Simulation summary

## LuTi3C3 (Cc)
SevenNet-l3i5 (machine-learned potential) results
volume of the conventional unit cell (28 atoms): 354.2 Å³
volume per atom: 12.65 Å³

## BaRh2Cu (R-3m)
r2SCAN results
volume of the conventional unit cell (hexagonal axes, Z = 3): 272.4 Å³

## Na3Au2Bi3 (Cmcm)
r2SCAN results
volume of the conventional unit cell: 878.4 Å³
number of atoms in the cell: 32
volume per atom: 27.45 Å³

## ZnBeSe2 (P63mc)
r2SCAN results
volume of the conventional unit cell: 159.8 Å³
number of formula units Z: 2
volume per atom: 19.97 Å³

## Y2Zr3Ta2C6 (R-3m)
r2SCAN results
volume of the conventional unit cell (hexagonal axes): 555.4 Å³
number of atoms in the cell: 39

## Ti2MoCr (R-3m)
r2SCAN results
volume of the conventional unit cell (hexagonal axes): 3758 Å³
number of atoms in the cell: 240
volume per atom: 15.66 Å³

## Ba2CuInS4 (Pna21)
r2SCAN results
volume of the conventional unit cell (Z = 4): 826.2 Å³

## MgZn3O4 (Pmc21)
PBEsol results
volume of the conventional unit cell: 189.7 Å³
number of formula units Z: 2
volume per atom: 11.86 Å³

## Fe2CoAg (Pmmm)
PBE results
volume of the conventional unit cell (4 atoms): 53.30 Å³

## Tl2ClI (Amm2)
rev-vdW-DF2 results
volume of the conventional unit cell: 284.4 Å³
number of formula units Z: 2

## Ag4MnGe2S7 (Cc)
r2SCAN results
volume of the conventional unit cell: 1239 Å³
number of formula units Z: 4
volume per atom: 22.12 Å³

## MgCoNiIn (F-43m)
LDA results
volume of the conventional unit cell (16 atoms): 214.9 Å³